First-principles data

We ran r²SCAN on P in place of Si at the interface of NiSi(001) on Si(001) (1.12×10¹⁴ per cm²) (remark: an idealized interface; this method failed its lab check) and found that its shift of the electron barrier (doped less clean) is -0.14 eV.
We ran HSE06 on Ge in place of Si at the interface of ScSi(010) on Si(001) (1.69×10¹⁴ per cm²) (remark: the Fermi level reaches a band edge; an idealized interface; the same calculation in r2SCAN failed its lab check) and found that its shift of the electron barrier (doped less clean) is 0.00 eV.